First-principles data

| formula | space group | theory | result |
|---|---|---|---|
| HfS4Te2TiV | Cm | r2SCAN+D3(BJ) | volume of the conventional unit cell 413.1 Å³; number of atoms in the cell 18 |
| CdCoO3 (cadmium cobalt oxide) | P-1 | r2SCAN+U | volume of the conventional unit cell (Z = 2) 109.3 Å³; volume per atom 10.93 Å³ |
| HfNb2S6 (hafnium niobium sulfide) | P-31m | LDA | volume of the conventional unit cell (9 atoms) 165.1 Å³ |
| K2Se3 | Cmc21 | r2SCAN | volume of the conventional unit cell 619.2 Å³; number of atoms in the cell 20 |
| InGaAl2Se6 (indium gallium aluminum selenide) | R3 | LAK | volume of the conventional unit cell (hexagonal axes) 681.0 Å³; number of formula units Z 3 |
| Na3S2Se2Ta | Fmm2 | r2SCAN | volume of the conventional unit cell (Z = 4) 960.0 Å³ |
| intermetallic Ta4NbFe | C2/m | PET-OMat-S (machine-learned potential) | volume of the conventional unit cell (Z = 2) 203.7 Å³; volume per atom 16.97 Å³ |
| CuBiS2 (copper bismuth sulfide) | R-3m | PET-OMat-S+D3(BJ) (machine-learned potential) | volume of the conventional unit cell (hexagonal axes, Z = 3) 320.3 Å³; volume per atom 26.69 Å³ |